{"formula": "BaIn₂O₄", "sg": "P2₁/m", "case": "for T = 600 K", "xc": "r²SCAN", "a-axis lattice thermal conductivity [W/(m·K)]": 3.7, "b-direction phonon thermal conductivity k_ph [W/(m·K)]": 3.1, "c-axis phonon thermal conductivity k_ph [W/(m·K)]": 2.1}